Compound  Space group  System  Method  Remark  Specific surface energy [J m-2]
Co1 Ni3 Sc4  P4/mmm, tetragonal  (110) surface, t<sub>film</sub> = 6.6 Å  HSE  doubtful: it includes the strain energy of another functional's geometry  1.56